First-principles data

[r2SCAN] Ga3 Li1 Mg3 Te8 [P-4]: formation energy = -0.75 eV/atom
[r2SCAN] Mg3 Mo1 N4 [P-6m2]: formation energy = -0.64 eV/atom
[r2SCAN+U] Fe2 Li2 O10 Si3 [P1]: formation energy = -2.53 eV/atom
[PET-OMat-S (machine-learned potential)] Co4 Ir1 Ni3 [C222]: formation energy = 0.02 eV/atom
[r2SCAN+rVV10] Al1 Cu2 Sr2 [R-3m]: formation energy = -0.16 eV/atom
[r2SCAN+U] Ca2 Fe1 O6 Pd1 [P21/c]: formation energy = -1.96 eV/atom
[r2SCAN] Cr2 Ge1 Mn1 [I-4m2]: formation energy = -0.04 eV/atom
[r2SCAN+U+rVV10] Ag2 Br4 Fe1 [I-42m]: formation energy = -0.53 eV/atom